We ran GAM on NiRh<sub>2</sub>V (P4/mmm) (remark: without LO-TO splitting) and found that its highest-frequency Γ mode without LO–TO splitting is 267 1/cm.
We ran r2SCAN+rVV10 with HSE06 band edges on an ilmenite-type CaSnO<sub>3</sub>(0001)/TiO<sub>2</sub>(101) (P4<sub>2</sub>/mnm) heterostructure and found that its valence-band offset (CaSnO<sub>3</sub> minus TiO<sub>2</sub>) is 1.72 eV and its conduction-band offset (CaSnO<sub>3</sub> minus TiO<sub>2</sub>) is 3.15 eV.
We ran r²SCAN on Mo<sub>6</sub>W<sub>5</sub>Zr (Immm) (remark: metallic, and in good metals electrons carry most of the heat) and found that its ratio of bulk to shear moduli (K/G) is 2.11, its speed of longitudinal sound waves is 5.68 km/s, its sound velocity v<sub>T</sub> (shear mode) is 3.06 km/s, its average elastic wave velocity v<sub>m</sub> is 3.41 km/s, its θ<sub>Debye</sub> is 402 K and its minimum lattice contribution to the thermal conductivity is 1.0 W m-1 K-1.
We ran PBEsol on tetragonal Mo<sub>2</sub>N and found that its average DOS within approximately ±0.2 eV of the Fermi level is 0.687 states/eV per atom.
When F<sub>6</sub>PdSi (R-3) is calculated with r²SCAN, the J<sub>s</sub> is 0.25 T.
When a random alloy of Mn0.733Sc0.267Ni (Pm-3m) is calculated with r²SCAN, the mixing enthalpy is 29.6 meV atom⁻¹, the enthalpic interaction parameter is 0.303 eV per shared site, the net spin magnetic moment per atom is 1.76 Bohr magnetons per atom, the density ρ is 6.97 g/cm³ and the relative excess volume V^E/V<sub>Vegard</sub> is 0.0 %.
We ran r²SCAN on Co<sub>2</sub>PdV<sub>2</sub> (P4/mbm) and found that its C<sub>abs</sub>/V of a small sphere in water (400–700 nm) is 6.8 μm²/μm³ and its C<sub>abs</sub>/V of a small sphere in water (700–1350 nm) is 3.1 μm²/μm³.
We ran PBEsol on TiSiC2 (P-4m2) (remark: without LO-TO splitting) and found that its highest-frequency Γ mode without LO–TO splitting is 760 1/cm.